[r2SCAN+rVV10] cubic CaLa3Se4 (#221): L* value = 49, colour parameter a* = -2, b* = 22, metric chroma C*ab = 22